Crystal & Space group & Theory & Unscreened plasma frequency [eV] & rms electron group velocity at E$_{F}$ [×10⁵ m/s] & Bulk resistivity × electron mean free path [×10⁻¹⁶ Ω m²] & ω$_{p}$,min [eV] & Maximum plasma energy ħω_p [eV] & ρ × λ (best axis) [×10⁻¹⁶ Ω m²] \\
\hline
orthorhombic Nb$_{3}$V$_{3}$Rh$_{2}$ & Pmm2 & r2SCAN & 3.55 & 3.59 & 14.8 & 3.37 & 3.75 & 13.8 \\
tetragonal SrZn$_{2}$In$_{2}$ & I4/mmm & r2SCAN & 5.80 & 9.54 & 14.3 & 5.69 & 6.01 & 14.2 \\
CrFe2Zn & Cmmm & r2SCAN & 4.82 & 4.19 & 9.75 & 4.05 & 5.18 & 7.86 \\
Hf3C2S & P63/mmc & r2SCAN & 3.26 & 6.01 & 30.1 & 2.80 & 3.46 & 26.0 \\
orthorhombic BaLa$_{4}$Se$_{6}$ & Cmcm & r2SCAN+rVV10 & 2.14 & 3.95 & 45.4 & 0.43 & 2.75 & 27.6 \\
hexagonal La$_{7}$Y$_{2}$ & P-62m & r2SCAN & 2.01 & 2.10 & 28.2 & 1.56 & 2.69 & 16.8 \\
Sr12Ag5In & Immm & r2SCAN & 1.63 & 2.55 & 51.1 & 1.48 & 1.74 & 46.8 \\
monoclinic YRhSi & P2$_{1}$/c & r2SCAN & 2.19 & 2.97 & 32.9 & 1.96 & 2.45 & 26.1 \\